crystal; symmetry; functional; result
Ag2Se4SiSr; I222, no. 23; r²SCAN; "powder SHG coefficient 3.14 pm/V; maximum second-order NLO coefficient d for co-polarized fundamental and SH waves 4.29 pm/V; Miller δ 0.016 pm/V"
CaMg2N4W; Pmn21, no. 31; r²SCAN; "powder SHG coefficient 3.61 pm/V; maximum second-order NLO coefficient d for co-polarized fundamental and SH waves 4.86 pm/V; Miller δ 0.075 pm/V"
K3AsS4 (potassium thioarsenate); Pnma, no. 62; r²SCAN+rVV10; "powder SHG coefficient 0.00 pm/V; maximum second-order NLO coefficient d for co-polarized fundamental and SH waves 0.00 pm/V"
chalcopyrite magnesium germanium phosphide; -; r²SCAN; "powder SHG coefficient 53.0 pm/V; maximum second-order NLO coefficient d for co-polarized fundamental and SH waves 72.4 pm/V; Miller δ 0.131 pm/V"
stannite-type CuInSe4Zn2; -; r²SCAN; "powder SHG coefficient 23.5 pm/V; maximum second-order NLO coefficient d for co-polarized fundamental and SH waves 32.1 pm/V; Miller δ 0.065 pm/V"
CuPS4Sr; I-4, no. 82; r²SCAN; "powder SHG coefficient 31.4 pm/V; maximum second-order NLO coefficient d for co-polarized fundamental and SH waves 43.0 pm/V; Miller δ 0.414 pm/V"
NSe2; P1, no. 1; r²SCAN; "powder SHG coefficient 59.1 pm/V; maximum second-order NLO coefficient d for co-polarized fundamental and SH waves 96.5 pm/V; Miller δ 0.810 pm/V"
Mg2AlVO6; R3; r²SCAN; "powder SHG coefficient 8.96 pm/V; maximum second-order NLO coefficient d for co-polarized fundamental and SH waves 17.9 pm/V; Miller δ 0.152 pm/V"
BaO4SrTi; I4mm, no. 107; r²SCAN; "powder SHG coefficient 0.58 pm/V; maximum second-order NLO coefficient d for co-polarized fundamental and SH waves 1.42 pm/V; Miller δ 0.012 pm/V"
BaHgS2; Pmc21, no. 26; r²SCAN; "powder SHG coefficient 13.1 pm/V; maximum second-order NLO coefficient d for co-polarized fundamental and SH waves 21.5 pm/V; Miller δ 0.098 pm/V"
Ca4Al2Si2O11; C2; r²SCAN; "powder SHG coefficient 0.41 pm/V; maximum second-order NLO coefficient d for co-polarized fundamental and SH waves 0.68 pm/V; Miller δ 0.038 pm/V"
GeIn7O8Rh; F-43m, no. 216; r²SCAN; "powder SHG coefficient 36.1 pm/V; maximum second-order NLO coefficient d for co-polarized fundamental and SH waves 49.3 pm/V; index of refraction 2.593; Miller δ 0.193 pm/V"
AsGaGeSe; P3m1, no. 156; r²SCAN; "powder SHG coefficient 29.4 pm/V; maximum second-order NLO coefficient d for co-polarized fundamental and SH waves 40.0 pm/V; Miller δ 0.055 pm/V"
La2Zr2O7 (lanthanum zirconate); Cmc21, no. 36; r²SCAN; "powder SHG coefficient 0.75 pm/V; maximum second-order NLO coefficient d for co-polarized fundamental and SH waves 1.14 pm/V; Miller δ 0.019 pm/V"
MgCO3; P321; r²SCAN; "powder SHG coefficient 0.42 pm/V; maximum second-order NLO coefficient d for co-polarized fundamental and SH waves 0.60 pm/V; Miller δ 0.093 pm/V"
SeS2 (selenium disulfide); P1, no. 1; r²SCAN; "powder SHG coefficient 12.9 pm/V; maximum second-order NLO coefficient d for co-polarized fundamental and SH waves 25.9 pm/V; Miller δ 0.178 pm/V"
ordered MgSnAs1.5P0.5; C2, no. 5; r²SCAN; "powder SHG coefficient 76.1 pm/V; maximum second-order NLO coefficient d for co-polarized fundamental and SH waves 107 pm/V; Miller δ 0.137 pm/V"
Be2N3P; Cmc21, no. 36; r²SCAN; "powder SHG coefficient 1.71 pm/V; maximum second-order NLO coefficient d for co-polarized fundamental and SH waves 2.11 pm/V; Miller δ 0.046 pm/V"
Ca10O25V6; P-6, no. 174; r²SCAN; "powder SHG coefficient 1.06 pm/V; maximum second-order NLO coefficient d for co-polarized fundamental and SH waves 1.54 pm/V; Miller δ 0.081 pm/V"
HfO6ScTa; P42nm, no. 102; r²SCAN; "powder SHG coefficient 0.64 pm/V; maximum second-order NLO coefficient d for co-polarized fundamental and SH waves 0.68 pm/V; Miller δ 0.013 pm/V"
wurtzite-derived N3PZn2; -; r²SCAN; "powder SHG coefficient 3.28 pm/V; maximum second-order NLO coefficient d for co-polarized fundamental and SH waves 4.18 pm/V; Miller δ 0.050 pm/V"
ThRhSb; F-43m; r²SCAN; "powder SHG coefficient 92.5 pm/V; maximum second-order NLO coefficient d for co-polarized fundamental and SH waves 126 pm/V; index of refraction 4.24; Miller δ 0.019 pm/V"
AgGaSeS; I212121; r²SCAN; "powder SHG coefficient 21.4 pm/V; maximum second-order NLO coefficient d for co-polarized fundamental and SH waves 29.2 pm/V; Miller δ 0.103 pm/V"
K3LiO7P2; C2221, no. 20; r²SCAN; "powder SHG coefficient 0.03 pm/V; maximum second-order NLO coefficient d for co-polarized fundamental and SH waves 0.05 pm/V; Miller δ 0.014 pm/V"
BaCu3InS4; Ama2, no. 40; r²SCAN; "powder SHG coefficient 16.2 pm/V; maximum second-order NLO coefficient d for co-polarized fundamental and SH waves 23.2 pm/V; Miller δ 0.070 pm/V"
Ba3LaO12Ta3; R3m, no. 160; r²SCAN; "powder SHG coefficient 1.67 pm/V; maximum second-order NLO coefficient d for co-polarized fundamental and SH waves 2.41 pm/V; Miller δ 0.033 pm/V"
quartz-type BPO4; P3121; r²SCAN; "powder SHG coefficient 0.49 pm/V; maximum second-order NLO coefficient d for co-polarized fundamental and SH waves 0.71 pm/V; Miller δ 0.101 pm/V"
BiGaS3; Ama2, no. 40; r²SCAN; "powder SHG coefficient 12.8 pm/V; maximum second-order NLO coefficient d for co-polarized fundamental and SH waves 14.4 pm/V; Miller δ 0.064 pm/V"
Li2Se4SnZn; Pc, no. 7; r²SCAN; "powder SHG coefficient 13.7 pm/V; maximum second-order NLO coefficient d for co-polarized fundamental and SH waves 27.8 pm/V; Miller δ 0.162 pm/V"
Sc2Zr8O19; P-4m2; r²SCAN; "powder SHG coefficient 0.69 pm/V; maximum second-order NLO coefficient d for co-polarized fundamental and SH waves 0.95 pm/V; Miller δ 0.011 pm/V"
AgBiCr2O8; I-4, no. 82; r²SCAN; "powder SHG coefficient 19.2 pm/V; maximum second-order NLO coefficient d for co-polarized fundamental and SH waves 26.3 pm/V; Miller δ 0.098 pm/V"